Calculated properties

compound, space group, case, method, remark, result, observed
Ti2Co, I4/mmm, -, r2SCAN meta-GGA, -, d ln M/d ln V 2.27; incompressibility K 138 GPa, -
tetragonal TaTe4(100) deposited on hexagonal AcBr3(11-20), -, -, r2SCAN+rVV10 with HSE06 band edges, this method failed a lab check: a barrier's change between two metals on one substrate, ΦBn 1.88 eV; ΦBp 3.05 eV, -
TeSe, P1, -, optB86b-vdW, -, enthalpy of formation -0.02 eV per atom, -
Bi8In3IrTa3SbO28, P1, (100) face, r2SCAN meta-GGA, may be polar, surface energy per unit area 0.95 J m⁻², -
CoMn2O6, C2/m, -, r2SCAN+U+rVV10, -, mean combined spin moment of each Co atom and the polarization it induces 1 μ_B; mean combined spin moment of each Mn atom and the polarization it induces 3 μ_B, -
BaLaAgS3, C2/m, -, r2SCAN+rVV10, -, electron effective mass me* along the c direction 0.39 m₀; effective mass of electrons along the crystallographic b axis 0.40 m₀; electron effective mass perpendicular to the bc plane 1.1 m₀, -
4H-tin disulfide, -, -, vdW-DF-cx, -, crystallographic density Dx 4.44 g/cm^3; energy above the lowest-energy combination of other phases -48 meV per atom, "SnS2 (berndtite (beta), P-3m1): density 4.46 g/cm³"
iron digermanide, P4_2/mnm, -, r2SCAN meta-GGA, -, Pugh's ratio B/G 1.48; longitudinal speed of sound 5.30 km s⁻¹; transverse wave speed cT 3.16 km s⁻¹; mean sound speed 3.50 km s⁻¹; θ_Debye 408 K; amorphous limit of the lattice thermal conductivity 0.99 W/m-K, -